{"formula": "tetragonal Hf₂TiGe₂", "sg": "P4/mbm", "xc": "PBEsol+DMFT", "electronic specific heat coefficient C_el/T [mJ/(mol K²)]": 11.100}
{"formula": "CoNi", "sg": "Pnma", "xc": "DFT (r2SCAN)", "convex hull distance ΔE_hull [meV/atom]": 7, "cohesive energy (E_coh) [eV per atom]": 4.71, "density of states at the Fermi energy [per eV per atom]": 0.66, "band-structure Sommerfeld coefficient γ_band [mJ/(mol K²)]": 3.12, "crystal density [g/cm^3]": 9.21}
{"formula": "HfIrGa", "sg": "Pnma", "xc": "DFT (r2SCAN)", "convex hull distance ΔE_hull [meV/atom]": 44, "cohesive energy (E_coh) [eV per atom]": 6.32, "density of states at the Fermi energy [per eV per atom]": 0.46, "band-structure Sommerfeld coefficient γ_band [mJ/(mol K²)]": 3.30, "crystal density [g/cm^3]": 14.39, "formation energy with SOC [eV per atom]": -0.880}
{"formula": "ScPdZn", "sg": "Pnma", "xc": "r2SCAN, quasi-harmonic to first order, at constant pressure, with the electrons' part, if any", "heat capacity at constant pressure at 300 K (r2SCAN) [J/(mol K)]": 73.8}
{"formula": "orthorhombic Ni₃CuGe", "sg": "Cmcm", "xc": "DFT (r2SCAN)", "convex hull distance ΔE_hull [meV/atom]": 73, "cohesive energy (E_coh) [eV per atom]": 4.47, "density of states at the Fermi energy [per eV per atom]": 0.50, "band-structure Sommerfeld coefficient γ_band [mJ/(mol K²)]": 5.90, "crystal density [g/cm^3]": 9.30}
{"formula": "orthorhombic Au₃NbSe₂Te₂", "sg": "Cmm2", "xc": "PET-OMAD-S (machine-learned potential)", "lowest zone-center optical phonon frequency (negative if imaginary) [1/cm]": 31.28, "linear CTE α_avg (300 K) [10⁻⁶/K]": 5.687, "Grüneisen parameter at 300 K": 0.392, "heat capacity at 300 K under constant pressure [J/(mol K)]": 192.80, "S_298.15 [J/(mol K)]": 357.44}
{"formula": "tetragonal TaRhPt₂", "sg": "P4/mmm", "xc": "PBEsol+DMFT", "electronic specific heat coefficient C_el/T [mJ/(mol K²)]": 1.648}
{"formula": "cubic La₃TmCu₂₈O₄₈", "sg": "Fm-3", "case": "element: Tm", "xc": "r2SCAN+U, harmonic", "upper limit over lower limit of the lowest-frequency gap in the r2SCAN+U phonon spectrum (set to 1 without a gap)": 1.02, "E_ZPE (r²SCAN+U) [meV/atom]": 68.2, "vibrational contribution to the entropy at T = 298 K from r2SCAN with a Hubbard U correction [J/(mol K)]": 1384, "Tm-projected mean phonon frequency from r2SCAN+U [1/cm]": 93, "average Tm force constant from r2SCAN with a Hubbard U correction [N/m]": 98, "1D u_rms(Tm) at 0 K (r2SCAN+U) [Å]": 0.0339}